Calculated properties

formula  space group  system  functional  S(298.15 K) [J/(mol K)]  expt.
Ga<sub>2</sub>AsSb  R-3m, rhombohedral  -  r2SCAN meta-GGA  177.92  -
RbTlO2  R-3m  -  DFT (PBEsol)  125.36  -
magnesium boronitride (Mg3BN3)  P4/mmm, tetragonal  -  PET-OMAD-S (machine-learned potential)  106.05  -
potassium copper phosphide K<sub>3</sub>Cu<sub>3</sub>P<sub>2</sub>  R-3m, rhombohedral  -  DFT (PBEsol)  299.76  -
PbAg2Se2  P-3m1  -  r2SCAN meta-GGA  256.80  -
MgLuNO  P4/mmm, tetragonal  -  PET-OMAD-S (machine-learned potential)  82.56  -
zirconium oxide (ZrO2)  P4<sub>2</sub>/nmc, tetragonal  P = 20 GPa  DFT (PBEsol)  46.11  ZrO2 (phase not stated) at ambient pressure: standard entropy 50.4 J/(mol K) (298 K)
Ag-Cu-Al compound AgCu<sub>2</sub>Al  P-6m2, hexagonal  -  DFT (PBEsol)  136.40  -
B<sub>2</sub>PN  I-42d, tetragonal  -  PET-OMAD-S (machine-learned potential)  29.560  -
Co-Bi compound CoBi  P6<sub>3</sub>/mmc, hexagonal  -  PET-OMAD-S (machine-learned potential)  76.20  -
Ca<sub>3</sub>STe<sub>2</sub>  P-3m1, trigonal  -  r2SCAN meta-GGA  218.64  -
D019 titanium trialuminide (TiAl3)  -  -  PET-OMAD-S (machine-learned potential)  93.48  TiAl3 (I4/mmm): standard entropy 94.56 J/(mol K) (298 K)
NiAs-type CoSb  P63/mmc  -  PET-OMAD-S (machine-learned potential)  65.42  standard entropy 70.7 J/(mol K) (hexagonal, 298 K)
gallium aluminum phosphide GaAlP<sub>2</sub>  P3m1, trigonal  -  PET-OMAD-S (machine-learned potential)  98.52  -
ZrOSe  P4/nmm, tetragonal  -  r2SCAN meta-GGA  72.27  -
AuCu  R-3m  -  PET-OMAD-S (machine-learned potential)  82.66  AuCu (phase not stated): standard entropy 19.1 cal/(mol K) (298.15 K)
WC-type niobium mononitride (NbN)  P-6m2, hexagonal  P = 7.5 GPa  r2SCAN meta-GGA  27.06  NbN (phase not stated) at ambient pressure: standard entropy 34.5 J/(mol K) (298 K)
Ga<sub>2</sub>SbBi  P-4m2, tetragonal  -  PET-OMAD-S (machine-learned potential)  172.44  -
W-Rh compound WRh  P4/mmm, tetragonal  -  PET-OMAD-S (machine-learned potential)  69.44  -
hafnium zirconium boride HfZrB<sub>4</sub>  P6/mmm, hexagonal  -  DFT (PBEsol)  76.86  -
Sr<sub>2</sub>SbI  R-3m, rhombohedral  -  PET-OMAD-S (machine-learned potential)  198.76  -
Ga<sub>2</sub>NAs  R3m, rhombohedral  -  PET-OMAD-S (machine-learned potential)  106.84  -
dizirconium silicide (Zr2Si)  I4/mcm, tetragonal  -  r2SCAN meta-GGA  82.65  -
SnHgS2  R3m  -  PET-OMAD-S (machine-learned potential)  174.16  -
Pb<sub>3</sub>SSe<sub>2</sub>  P-3m1, trigonal  -  r2SCAN meta-GGA  299.04  -
Hf2O  P-3m1  -  PET-OMAD-S (machine-learned potential)  94.05  -
gallium aluminum oxide GaAlO<sub>3</sub>  R-3, rhombohedral  -  DFT (PBEsol)  67.95  -
magnesium cadmium oxide Mg<sub>2</sub>CdO<sub>3</sub>  P-3m1, trigonal  -  r2SCAN meta-GGA  109.80  -
calcium cadmium arsenide CaCd<sub>2</sub>As<sub>2</sub>  P-3m1, trigonal  -  PET-OMAD-S (machine-learned potential)  201.40  -
ScS  P-6m2  -  DFT (PBEsol)  50.70  -
strontium calcium sulfide SrCaS<sub>2</sub>  R-3m, rhombohedral  -  r2SCAN meta-GGA  122.76  -
MgSO4  I41/amd  -  PET-OMAD-S (machine-learned potential)  95.10  MgSO4 (orthorhombic): standard entropy 91.6 J/(mol K) (298 K)